Simulation summary

compound  symmetry  theory  result
In8SbAs7  F-43m, #216  r2SCAN+rVV10  indium 5s density of states at the Fermi energy per eV per indium atom 0.00; indium 5p density of states at the Fermi energy per eV per indium atom 0.00; antimony 5s density of states at the Fermi energy per eV per antimony atom 0.00; antimony 5p density of states at the Fermi energy per eV per antimony atom 0.006; arsenic 4s density of states at the Fermi energy per eV per arsenic atom 0.00; arsenic 4p density of states at the Fermi energy per eV per arsenic atom 0.003
Be2Mn  P6_3/mmc, #194  r²SCAN  manganese 3d density of states at the Fermi energy per eV per manganese atom 0.40
CuHf2N  Cmcm, #63  r²SCAN  hafnium 5d density of states at the Fermi energy per eV per hafnium atom 0.50; copper 3d density of states at the Fermi energy per eV per copper atom 0.070; nitrogen 2p density of states at the Fermi energy per eV per nitrogen atom 0.071
HfNbMo2  Fm-3m  r²SCAN  hafnium 5d density of states at the Fermi energy per eV per hafnium atom 0.82; niobium 4d density of states at the Fermi energy per eV per niobium atom 0.57; molybdenum 4d density of states at the Fermi energy per eV per molybdenum atom 1.22
GaFeV2  F-43m, #216  r²SCAN  vanadium 3d density of states at the Fermi energy per eV per vanadium atom 0.12; iron 3d density of states at the Fermi energy per eV per iron atom 0.18; gallium 4s density of states at the Fermi energy per eV per gallium atom 0.005; gallium 4p density of states at the Fermi energy per eV per gallium atom 0.018
PdMg2La  Cmcm, #63  r²SCAN  lanthanum 5d density of states at the Fermi energy per eV per lanthanum atom 1.05; lanthanum 4f density of states at the Fermi energy per eV per lanthanum atom 0.10; palladium 4d density of states at the Fermi energy per eV per palladium atom 0.10
NiV3Nb2  P6_3/mmc, #194  r²SCAN  niobium 4d density of states at the Fermi energy per eV per niobium atom 1.03; vanadium 3d density of states at the Fermi energy per eV per vanadium atom 1.08; nickel 3d density of states at the Fermi energy per eV per nickel atom 0.82
TiPtAl  P63/mmc  r²SCAN  titanium 3d density of states at the Fermi energy per eV per titanium atom 0.89; platinum 5d density of states at the Fermi energy per eV per platinum atom 0.19; aluminum 3p density of states at the Fermi energy per eV per aluminum atom 0.23
AuMgSc2  P4/mmm, #123  r²SCAN  scandium 3d density of states at the Fermi energy per eV per scandium atom 1.12; gold 5d density of states at the Fermi energy per eV per gold atom 0.089
BaAu3Ga2  Cmcm  r²SCAN  barium 5d density of states at the Fermi energy per eV per barium atom 0.66; gold 5d density of states at the Fermi energy per eV per gold atom 0.10; gallium 4s density of states at the Fermi energy per eV per gallium atom 0.062; gallium 4p density of states at the Fermi energy per eV per gallium atom 0.60
RhNi3Y2  R-3m, #166  r²SCAN  yttrium 4d density of states at the Fermi energy per eV per yttrium atom 0.48; nickel 3d density of states at the Fermi energy per eV per nickel atom 1.04; rhodium 4d density of states at the Fermi energy per eV per rhodium atom 0.84
Au2CuMg  Fm-3m, #225  r²SCAN  copper 3d density of states at the Fermi energy per eV per copper atom 0.091; gold 5d density of states at the Fermi energy per eV per gold atom 0.055
Hf3ScC4  P2/c, #13  r²SCAN  scandium 3d density of states at the Fermi energy per eV per scandium atom 0.20; hafnium 5d density of states at the Fermi energy per eV per hafnium atom 0.14; carbon 2p density of states at the Fermi energy per eV per carbon atom 0.38
ScCu4Sn  F-43m  r²SCAN  scandium 3d density of states at the Fermi energy per eV per scandium atom 1.50; copper 3d density of states at the Fermi energy per eV per copper atom 0.13; tin 5s density of states at the Fermi energy per eV per tin atom 0.16; tin 5p density of states at the Fermi energy per eV per tin atom 0.23
Ir2RuY3  P-3m1, #164  r²SCAN  yttrium 4d density of states at the Fermi energy per eV per yttrium atom 0.23; ruthenium 4d density of states at the Fermi energy per eV per ruthenium atom 0.44; iridium 5d density of states at the Fermi energy per eV per iridium atom 0.25
AlSc5  P4/mmm, #123  r²SCAN  scandium 3d density of states at the Fermi energy per eV per scandium atom 0.56; aluminum 3p density of states at the Fermi energy per eV per aluminum atom 0.22
Rh2RuTi3  P4/mmm, #123  r²SCAN  titanium 3d density of states at the Fermi energy per eV per titanium atom 1.04; ruthenium 4d density of states at the Fermi energy per eV per ruthenium atom 0.34; rhodium 4d density of states at the Fermi energy per eV per rhodium atom 0.78
AuRuSr2N  P4/mmm, #123  r²SCAN  strontium 4d density of states at the Fermi energy per eV per strontium atom 0.29; ruthenium 4d density of states at the Fermi energy per eV per ruthenium atom 0.53; gold 5d density of states at the Fermi energy per eV per gold atom 0.023; nitrogen 2p density of states at the Fermi energy per eV per nitrogen atom 0.17
BiSnY4Se2  P2/m, #10  r2SCAN+rVV10  yttrium 4d density of states at the Fermi energy per eV per yttrium atom 0.40; tin 5s density of states at the Fermi energy per eV per tin atom 0.002; tin 5p density of states at the Fermi energy per eV per tin atom 0.13; bismuth 6s density of states at the Fermi energy per eV per bismuth atom 0.002; bismuth 6p density of states at the Fermi energy per eV per bismuth atom 0.093; selenium 4p density of states at the Fermi energy per eV per selenium atom 0.050
Cu14PdAs  Amm2, #38  r²SCAN  palladium 4d density of states at the Fermi energy per eV per palladium atom 0.28; copper 3d density of states at the Fermi energy per eV per copper atom 0.12; arsenic 4s density of states at the Fermi energy per eV per arsenic atom 0.083; arsenic 4p density of states at the Fermi energy per eV per arsenic atom 0.53
Ti4GeC2Bi  P-6m2, #187  r²SCAN  titanium 3d density of states at the Fermi energy per eV per titanium atom 0.86; germanium 4s density of states at the Fermi energy per eV per germanium atom 0.024; germanium 4p density of states at the Fermi energy per eV per germanium atom 0.31; carbon 2p density of states at the Fermi energy per eV per carbon atom 0.055; bismuth 6s density of states at the Fermi energy per eV per bismuth atom 0.044; bismuth 6p density of states at the Fermi energy per eV per bismuth atom 0.32
Zr3RhS  Cmcm  r²SCAN  zirconium 4d density of states at the Fermi energy per eV per zirconium atom 0.47; rhodium 4d density of states at the Fermi energy per eV per rhodium atom 0.26; sulfur 3p density of states at the Fermi energy per eV per sulfur atom 0.043
Ni2Co3Fe3  Immm, #71  r²SCAN  iron 3d density of states at the Fermi energy per eV per iron atom 0.26; cobalt 3d density of states at the Fermi energy per eV per cobalt atom 0.20; nickel 3d density of states at the Fermi energy per eV per nickel atom 0.65
Au6Pd5Fe  Immm, #71  r²SCAN  iron 3d density of states at the Fermi energy per eV per iron atom 1.46; palladium 4d density of states at the Fermi energy per eV per palladium atom 0.41; gold 5d density of states at the Fermi energy per eV per gold atom 0.14